First-principles data

compound & symmetry & method & result \\
\hline
AgOSY & I-4m2, tetragonal & LAK & conventional cell volume (16 atoms) 303.7 Å³ \\
AuNa2 & I4/mcm, tetragonal & MACE-MPA-0 (machine-learned potential) & conventional cell volume 312.5 Å³; number of atoms in the cell 12; volume per atom 26.04 Å³ \\